DFT-r2SCAN run on rhombohedral Pb3(AsO4)2 (R-3m) finished: hull distance = 22 meV atom⁻¹, cohesive energy E_c = 4.27 eV atom⁻¹, calculated density = 7.92 g/cm3, formation energy with SOC = -1.346 eV atom⁻¹ [expt.: Pb3(AsO4)2 (P21/c): formation enthalpy -1780.2 kJ/mol (298 K); Pb3(AsO4)2 (phase not stated): density 7.8 g/cm³]
r2SCAN+rVV10 run on triclinic C28H24CoN6O8 (P-1) finished: hull distance = 199 meV atom⁻¹, cohesive energy E_c = 5.17 eV atom⁻¹, calculated density = 1.56 g/cm3
r2SCAN+U run on In2GaCrO6 (R3) finished: hull distance = 45 meV atom⁻¹, calculated density = 6.76 g/cm3
r2SCAN+rVV10 run on trigonal Cm2GeCl2 (P-3m1) finished: hull distance = 9 meV atom⁻¹, cohesive energy E_c = 4.77 eV atom⁻¹, calculated density = 7.71 g/cm3, net magnetisation = 0.00 μB per formula unit, formation energy with SOC = -1.746 eV atom⁻¹
DFT-r2SCAN run on monoclinic Ca2PtPuO6 (C2/m) finished: hull distance = 69 meV atom⁻¹, cohesive energy E_c = 5.57 eV atom⁻¹, calculated density = 7.25 g/cm3, formation energy with SOC = -2.601 eV atom⁻¹
DFT-r2SCAN run on CsTlF3 (Fm-3m) finished: hull distance = 0.0 meV atom⁻¹, cohesive energy E_c = 3.52 eV atom⁻¹, calculated density = 5.97 g/cm3, formation energy with SOC = -2.411 eV atom⁻¹
r2SCAN+U run on cubic TiGeF6 (Fm-3m) finished: hull distance = 61 meV atom⁻¹, calculated density = 2.83 g/cm3
DFT-r2SCAN run on RbHoO2 (R-3m) (remark: 4f levels left out) finished: hull distance = 0.0 meV atom⁻¹, calculated density = 6.98 g/cm3